When Sr2YPt4In3 (No. 115) is calculated with r²SCAN, the electric field gradient Vzz at Sr is 1.39 ×10²¹ V/m², the strontium electric field gradient (EFG) asymmetry parameter is 0.07, the magnitude of the Sr quadrupole coupling constant is 10.3 MHz, the highest Sr NQR frequency is 1.71 MHz, the electric field gradient Vzz at Y is 6.50 ×10²¹ V/m² and the yttrium electric field gradient (EFG) asymmetry parameter is 0.00.
We ran r²SCAN on Zr2NiSn (No. 11) and found that its electric field gradient Vzz at Ni is -1.50 ×10²¹ V/m², its nickel electric field gradient (EFG) asymmetry parameter is 0.09, its magnitude of the Ni quadrupole coupling constant is 5.87 MHz, its highest Ni NQR frequency is 2.94 MHz, its electric field gradient Vzz at Sn is 7.89 ×10²¹ V/m² and its tin electric field gradient (EFG) asymmetry parameter is 0.50.
When Ta5Nb4In2 (No. 12) is calculated with r²SCAN, the electric field gradient Vzz at In is 3.88 ×10²¹ V/m², the indium electric field gradient (EFG) asymmetry parameter is 0.67, the magnitude of the In quadrupole coupling constant is 72.4 MHz and the highest In NQR frequency is 11.6 MHz.
When Ce2SiS5 (P21/c) is calculated with r²SCAN, the electric field gradient Vzz at Si is -1.93 ×10²¹ V/m² and the silicon electric field gradient (EFG) asymmetry parameter is 0.79.